Computed values

- CoGeLi₂S₄ (Pc), iron incorporated on the cobalt sublattice (Fe_Co), substitution level 1/4: r2SCAN+rVV10 net μ_spin per cell 13 μ_B, highest spin moment of any atom 3.391 μ_B
- Na4Pu3HfTe8 (R-3m): r2SCAN+rVV10 net magnetization 1.0 μ_B/atom